According to PET-OMAD-S (machine-learned potential), In3GaAl2N6 (P3m1) has a volume of the conventional unit cell of 157.1 Å³ and a number of formula units Z of 1.
At the PET-MAD-S 1.6 (machine-learned potential) level, Pb2Cd3S4Se (#160) shows a volume of the conventional unit cell (hexagonal axes) of 886.6 Å³, a number of atoms in the cell of 30 and a volume per atom of 29.55 Å³.
At the r2SCAN meta-GGA level, Sc3MnC4 (#71) shows a volume of the conventional unit cell (Z = 2) of 182.6 Å³.
According to r2SCAN meta-GGA, TaPtAl (#63) has a volume of the conventional unit cell (24 atoms) of 372.7 Å³ and a volume per atom of 15.53 Å³.
According to r2SCAN meta-GGA, Cs3ReCl2F6 (#12) has a volume of the conventional unit cell of 610.3 Å³ and a number of atoms in the cell of 24.
At the r2SCAN+rVV10 level, HfZrS2Te2 (#10) shows a volume of the conventional unit cell of 161.9 Å³ and a number of atoms in the cell of 6.
According to r2SCAN+rVV10, PbGa2O4 (Ama2) has a volume of the conventional unit cell of 416.4 Å³ and a number of formula units Z of 4.
According to r2SCAN meta-GGA, Y2GaSe (#63) has a volume of the conventional unit cell of 381.8 Å³, a number of formula units Z of 4 and a volume per atom of 23.86 Å³.
At the AM05 level, AgAuO (#67) (remark: doubtful: it relaxed to a cell whose proportions differ from the given one's by over 8%) shows a volume of the conventional unit cell of 202.9 Å³ and a number of formula units Z of 4.
According to MACE-MPA-0 (machine-learned potential), ordered Ba0.75Sr0.25O (#221) has a volume of the conventional unit cell of 167.0 Å³, a number of atoms in the cell of 8 and a volume per atom of 20.87 Å³.
According to optB86b-vdW, MoTeSe (#164) has a volume of the conventional unit cell (6 atoms) of 137.2 Å³.
At the HSE06+D3 level, C5H10N10O2 (P-1) shows a volume of the conventional unit cell of 561.1 Å³, a number of formula units Z of 2 and a volume per atom of 10.39 Å³.
According to MS0, chalcopyrite silver aluminum sulfide has a volume of the conventional unit cell (16 atoms) of 340.1 Å³.
At the r2SCAN meta-GGA level, ZrPtAu7 (#44) shows a volume of the conventional unit cell (Z = 2) of 318.8 Å³.
According to rSCAN, AuAlN2 (R3m) has a volume of the conventional unit cell (hexagonal axes, 12 atoms) of 149.7 Å³.
At the r2SCAN meta-GGA level, Li2PdSn (#216) shows a volume of the conventional unit cell (Z = 4) of 254.2 Å³.
At the r2SCAN meta-GGA level, Sc3SiS2 (Immm) shows a volume of the conventional unit cell of 224.6 Å³, a number of atoms in the cell of 12 and a volume per atom of 18.72 Å³.
According to r2SCAN meta-GGA, ErAsSe (#62) has a volume of the conventional unit cell of 260.5 Å³ and a number of formula units Z of 4.
At the r2SCAN meta-GGA level, goethite (iron oxyhydroxide) (#62) shows a volume of the conventional unit cell (Z = 4) of 138.4 Å³.
At the r2SCAN meta-GGA level, MoRu5Si4 (P4/mmm) shows a volume of the conventional unit cell (Z = 1) of 127.7 Å³ and a volume per atom of 12.77 Å³.
At the r2SCAN meta-GGA level, Cu3Al5 (#12) shows a volume of the conventional unit cell of 223.1 Å³ and a number of atoms in the cell of 16.
According to r2SCAN+D4, rhombohedral antimony triiodide (#148) has a volume of the conventional unit cell (hexagonal axes) of 1014 Å³ and a number of atoms in the cell of 24.
According to r2SCAN meta-GGA, Pt5Cu2Si (#55) has a volume of the conventional unit cell (Z = 2) of 223.5 Å³.
At the vdW-DF3-opt2 level, niobium oxide dibromide (NbOBr2) (#5) shows a volume of the conventional unit cell (Z = 4) of 364.9 Å³.
At the SevenNet-0 (machine-learned potential) level, TaCuPtPd (#119) shows a volume of the conventional unit cell (Z = 2) of 120.7 Å³ and a volume per atom of 15.08 Å³.
According to r2SCAN meta-GGA, Rb2KBr3 (#164) has a volume of the conventional unit cell (6 atoms) of 237.9 Å³.
At the r2SCAN+rVV10 level, CH3NH3Na2InSi(BF4)2F6 (#160) shows a volume of the conventional unit cell (hexagonal axes, 84 atoms) of 973.6 Å³.
At the r2SCAN meta-GGA level, Ba3CdRu2O9 (P63/mmc) shows a volume of the conventional unit cell (30 atoms) of 436.8 Å³.
At the PET-MAD-S 1.6 (machine-learned potential) level, AgIn2 (R-3m) (remark: doubtful: it relaxed to a cell whose proportions differ from the given one's by over 8%) shows a volume of the conventional unit cell (hexagonal axes) of 205.2 Å³ and a number of formula units Z of 3.
At the r2SCAN meta-GGA level, CuCd2InS4 (#121) shows a volume of the conventional unit cell (Z = 2) of 371.5 Å³ and a volume per atom of 23.22 Å³.
According to PBEsol+U, ScRbO2 (P63/mmc) has a volume of the conventional unit cell of 129.5 Å³, a number of atoms in the cell of 8 and a volume per atom of 16.19 Å³.
According to r2SCAN meta-GGA, Fe7Rh2Pd3 (#115) has a volume of the conventional unit cell of 158.6 Å³, a number of formula units Z of 1 and a volume per atom of 13.22 Å³.